Cs4CdNi3F12 [R-3m]; HSE; computed minimum direct band gap: 5.90 eV
NaPbMnO4 [Imma]; r2SCAN+U; formation energy relative to the convex hull: 102 meV per atom; calculated density: 6.17 g/cm3; formation enthalpy with spin-orbit coupling: -1.554 eV atom⁻¹
Y4NiTe3 [Cmmm]; r2SCAN+rVV10; d ln M/d ln V: 0.88; bulk modulus (K): 62.9 GPa
SrHf4(PO4)6 [R-3]; r²SCAN; electric field gradient Vzz at Sr: -11.9 ×10²¹ V/m²; EFG asymmetry (Sr): 0.00; Sr quadrupolar coupling constant CQ (absolute value): 87.5 MHz; highest ν_NQR(Sr): 14.6 MHz; electric field gradient Vzz at P: 0.84 ×10²¹ V/m²; EFG asymmetry (P): 0.83